Computed values

r2SCAN gives Au4SnSb2 in C2/c an energy above hull of 56 meV/atom, a cohesive energy of 3.16 eV/atom, a states at Fermi level of 0.32 per eV per atom, an unenhanced Sommerfeld coefficient of 5.25 mJ/(mol K²), a density of 12.29 g/cm³ and a formation energy with spin-orbit coupling of -0.005 eV/atom.

r2SCAN predicts that Sr2Zn3Al4Ge in P-4m2 has an energy above hull of 52 meV/atom, a cohesive energy of 2.94 eV/atom, a states at Fermi level of 0.28 per eV per atom, an unenhanced Sommerfeld coefficient of 6.6 mJ/(mol K²) and a density of 4.42 g/cm³.

r2SCAN predicts that Hf2Fe3Ge in R-3m has an energy above hull of 40 meV/atom, a cohesive energy of 5.47 eV/atom, a states at Fermi level of 0.39 per eV per atom, an unenhanced Sommerfeld coefficient of 5.52 mJ/(mol K²), a density of 11.3 g/cm³ and a formation energy with spin-orbit coupling of -0.370 eV/atom.

r2SCAN gives YCo2B2 in P-1 an energy above hull of 45 meV/atom, a cohesive energy of 5.67 eV/atom, a states at Fermi level of 0.40 per eV per atom, an unenhanced Sommerfeld coefficient of 4.75 mJ/(mol K²) and a density of 6.39 g/cm³.

r2SCAN predicts that Sr3Ni2Zn9 in Immm has an energy above hull of 69 meV/atom, a cohesive energy of 2.19 eV/atom, a states at Fermi level of 0.50 per eV per atom, an unenhanced Sommerfeld coefficient of 16.5 mJ/(mol K²) and a density of 5.93 g/cm³.

r2SCAN predicts that Y3Pd2Ga in P4/mmm has an energy above hull of 57 meV/atom, a cohesive energy of 4.71 eV/atom, a states at Fermi level of 0.55 per eV per atom, an unenhanced Sommerfeld coefficient of 7.80 mJ/(mol K²) and a density of 6.94 g/cm³.

r2SCAN gives Zr3TiC2Sb2 in P3m1 an energy above hull of 55 meV/atom, a cohesive energy of 6.11 eV/atom, a states at Fermi level of 0.54 per eV per atom, an unenhanced Sommerfeld coefficient of 10.16 mJ/(mol K²), a density of 7.09 g/cm³ and a formation energy with spin-orbit coupling of -0.853 eV/atom.

r2SCAN+rVV10 gives In2AmTe4 in Cccm an energy above hull of 19 meV/atom, a cohesive energy of 3.34 eV/atom, a states at Fermi level of 0.08 per eV per atom, an unenhanced Sommerfeld coefficient of 1.26 mJ/(mol K²), a density of 6.81 g/cm³ and a formation energy with spin-orbit coupling of -0.749 eV/atom.

r2SCAN predicts that Zr8C3Sb2N3 in P-3m1 has an energy above hull of 101 meV/atom, a cohesive energy of 6.74 eV/atom, a states at Fermi level of 0.41 per eV per atom, an unenhanced Sommerfeld coefficient of 15.4 mJ/(mol K²), a density of 7.26 g/cm³ and a formation energy with spin-orbit coupling of -1.253 eV/atom.

r2SCAN predicts that BaPd2Zn2 in Fddd has an energy above hull of 34 meV/atom, a cohesive energy of 3.19 eV/atom, a states at Fermi level of 0.39 per eV per atom, an unenhanced Sommerfeld coefficient of 4.60 mJ/(mol K²) and a density of 7.13 g/cm³.

r2SCAN predicts that Ni2PtSi2 in P4/mbm has an energy above hull of 98 meV/atom, a cohesive energy of 5.36 eV/atom, a states at Fermi level of 0.13 per eV per atom, an unenhanced Sommerfeld coefficient of 1.55 mJ/(mol K²), a density of 10.13 g/cm³ and a formation energy with spin-orbit coupling of -0.483 eV/atom.

r2SCAN predicts that YCoNi2Ga4 in R-3m has an energy above hull of 59 meV/atom, a cohesive energy of 4.14 eV/atom, a states at Fermi level of 0.42 per eV per atom, an unenhanced Sommerfeld coefficient of 8.00 mJ/(mol K²) and a density of 7.51 g/cm³.

r2SCAN predicts that Hf3AlB8 in P6/mmm has an energy above hull of 50 meV/atom, a cohesive energy of 6.79 eV/atom, a states at Fermi level of 0.13 per eV per atom, an unenhanced Sommerfeld coefficient of 3.6 mJ/(mol K²), a density of 9.39 g/cm³ and a formation energy with spin-orbit coupling of -0.768 eV/atom.

r2SCAN predicts that Mg6In12Ga in R-3 has an energy above hull of 70 meV/atom, a cohesive energy of 2.24 eV/atom, a states at Fermi level of 0.42 per eV per atom, an unenhanced Sommerfeld coefficient of 18.8 mJ/(mol K²) and a density of 5.76 g/cm³.

r2SCAN predicts that La4PtGa12 in Im-3m has an energy above hull of 101 meV/atom, a cohesive energy of 3.92 eV/atom, a states at Fermi level of 0.25 per eV per atom, an unenhanced Sommerfeld coefficient of 9.9 mJ/(mol K²), a density of 7.52 g/cm³ and a formation energy with spin-orbit coupling of -0.655 eV/atom.

r2SCAN+rVV10 gives BaRhAuBi2 in P21/m an energy above hull of 56 meV/atom, a cohesive energy of 3.97 eV/atom, a states at Fermi level of 0.43 per eV per atom, an unenhanced Sommerfeld coefficient of 5.00 mJ/(mol K²), a density of 10.8 g/cm³ and a formation energy with spin-orbit coupling of -0.533 eV/atom.

r2SCAN predicts that Zr6Ge2B in P-62m has an energy above hull of 39 meV/atom, a cohesive energy of 6.02 eV/atom, a states at Fermi level of 0.69 per eV per atom, an unenhanced Sommerfeld coefficient of 14.67 mJ/(mol K²) and a density of 6.80 g/cm³.

r2SCAN+rVV10 predicts that Ag2HgSnSe4 in Pmn21 has an energy above hull of 14 meV/atom, a cohesive energy of 2.93 eV/atom, a states at Fermi level of 0.004 per eV per atom, an unenhanced Sommerfeld coefficient of 0.072 mJ/(mol K²), a density of 6.40 g/cm³ and a formation energy with spin-orbit coupling of -0.264 eV/atom. Measurements on it find a density of 6.523 g/cm³ (orthorhombic, calculated from X-ray cell).

r2SCAN gives TiPd5Si in P4/mmm an energy above hull of 0.0 meV/atom, a cohesive energy of 4.96 eV/atom, a states at Fermi level of 0.28 per eV per atom, an unenhanced Sommerfeld coefficient of 4.55 mJ/(mol K²) and a density of 9.66 g/cm³.

r2SCAN gives Y2IrGa3 in P63/mmc an energy above hull of 47 meV/atom, a cohesive energy of 4.80 eV/atom, a states at Fermi level of 0.24 per eV per atom, an unenhanced Sommerfeld coefficient of 3.36 mJ/(mol K²), a density of 8.63 g/cm³ and a formation energy with spin-orbit coupling of -0.818 eV/atom.

r2SCAN gives MnNi3Zn4 in Immm an energy above hull of 39 meV/atom, a cohesive energy of 3.09 eV/atom, a states at Fermi level of 0.30 per eV per atom, an unenhanced Sommerfeld coefficient of 5.76 mJ/(mol K²) and a density of 8.35 g/cm³.

r2SCAN predicts that SmCuPb in P63/mmc (remark: 4f levels left out) has an energy above hull of 70 meV/atom, a states at Fermi level of 0.27 per eV per atom, an unenhanced Sommerfeld coefficient of 1.89 mJ/(mol K²), a density of 9.89 g/cm³ and a formation energy with spin-orbit coupling of -0.491 eV/atom.

r2SCAN gives ZrVB3 in Cmcm an energy above hull of 119 meV/atom, a cohesive energy of 6.67 eV/atom, a states at Fermi level of 0.20 per eV per atom, an unenhanced Sommerfeld coefficient of 2.35 mJ/(mol K²) and a density of 5.89 g/cm³.

r2SCAN+rVV10 gives Y2SbSe in Pmmn an energy above hull of 9 meV/atom, a cohesive energy of 5.27 eV/atom, a states at Fermi level of 0.33 per eV per atom, an unenhanced Sommerfeld coefficient of 3.08 mJ/(mol K²), a density of 5.91 g/cm³ and a formation energy with spin-orbit coupling of -1.727 eV/atom.